With a photovoltaic cell's simulation (drift-diffusion, with HSE06's gap and AMSET on r²SCAN's bands), we obtain for Ga3CuP2Se2 (P-4m2) a PCE under a 405 nm laser of 34.1 %, a FF under 405 nm laser irradiation of 86 %, a short-circuit responsivity under a 405 nm laser of 316 mA/W and a V_oc under 405 nm laser irradiation of 1.26 V.